Simulation summary

Calculations on lanthanum cobaltite (space group Pnma) with r²SCAN yield a conventional cell volume (20 atoms) of 220.6 Å³ and a volume per atom of 11.03 Å³.